When Ta2WZrSe8 (space group P3m1) is calculated with r2SCAN+rVV10, the unit cell volume is 272.2 Å³ and the number of atoms in the cell is 12.

We ran PET-MAD-S 1.6 (machine-learned potential) on AgIn2 (space group R3m) and found that its unit cell volume (hexagonal axes, Z = 3) is 204.4 Å³ and its volume per atom is 22.71 Å³.

When Cd2Hg2SSe2Te (space group C2) is calculated with r2SCAN, the volume of the unit cell is 474.9 Å³ and the number of formula units Z is 2.

When LaSb5O12 (space group R-3m) is calculated with revPBE, the unit-cell volume (hexagonal axes) is 836.5 Å³ and the number of atoms in the cell is 54.

When Cd3Hg3S3Te2Se (space group P31m) is calculated with r2SCAN, the volume of the unit cell (Z = 1) is 351.5 Å³ and the volume per atom is 29.29 Å³.

When C2GeSi (space group C2/m) is calculated with PBE, the unit cell volume is 195.6 Å³ and the number of formula units Z is 4.

When Al2Ge2O7 (space group P21/c) is calculated with PBEsol, the volume of the unit cell is 251.9 Å³ and the number of atoms in the cell is 22.

We ran HSE06 on Mg4Hg2STe5 (space group P3m1) and found that its cell volume is 307.3 Å³ and its number of atoms in the cell is 12.

We ran r2SCAN on Cu5SnSb (space group P4/mmm) and found that its unit cell volume (Z = 1) is 109.4 Å³.

We ran rev-vdW-DF2 on SnGeAs4Te8 (space group C2/m) and found that its unit-cell volume is 797.8 Å³, its number of formula units Z is 2 and its volume per atom is 28.49 Å³.

When Ta2NbB4 (space group Immm) is calculated with PBEsol, the unit cell volume is 143.1 Å³ and the number of formula units Z is 2.

We ran r2SCAN+rVV10 on Sr2Bi2O2Te3 (space group C2/m) and found that its unit cell volume is 503.6 Å³ and its number of atoms in the cell is 18.

We ran PBEsol on Y2Ir3Ga (space group R-3m) and found that its volume of the conventional unit cell (hexagonal axes, 18 atoms) is 314.9 Å³ and its volume per atom is 17.50 Å³.

We ran PBE+U on Na2MgV2O7 (space group P-421m) and found that its unit cell volume (24 atoms) is 369.1 Å³.

We ran HSE06 on Li2SOH2 (space group Pmn21) and found that its conventional cell volume (12 atoms) is 132.7 Å³.

We ran r2SCAN+D3(BJ) on TaPt2Se2S3Te (space group Cm) and found that its volume of the unit cell is 383.4 Å³ and its number of formula units Z is 2.

We ran LDA on SiGa (space group Fm-3m) and found that its unit cell volume (Z = 4) is 134.0 Å³ and its volume per atom is 16.74 Å³.

We ran r2SCAN+rVV10 on CaMo6Te8 (space group R-3) and found that its cell volume V (hexagonal axes) is 1120 Å³ and its number of atoms in the cell is 45.

We ran r2SCAN on KBa3Sr4Ir4Ta4O24 (space group P-42m) and found that its cell volume (40 atoms) is 515.6 Å³ and its volume per atom is 12.89 Å³.

When AgNiAl2 (space group Pmma) is calculated with PET-OMat-S (machine-learned potential), the cell volume is 117.4 Å³ and the number of formula units Z is 2.

When WMoS4 (space group P-6m2) is calculated with r2SCAN+rVV10, the unit cell volume (6 atoms) is 109.7 Å³ and the volume per atom is 18.28 Å³.

When Sr2PbNbO6 (space group Fm-3m) is calculated with LDA, the unit cell volume is 591.2 Å³, the number of formula units Z is 4 and the volume per atom is 14.78 Å³.

When α-aluminium oxide hydroxide is calculated with r2SCAN, the cell volume V (16 atoms) is 117.8 Å³.

When CoPdSi2 (space group P21) is calculated with MACE-MPA-0 (machine-learned potential), the unit cell volume is 98.81 Å³, the number of atoms in the cell is 8 and the volume per atom is 12.35 Å³.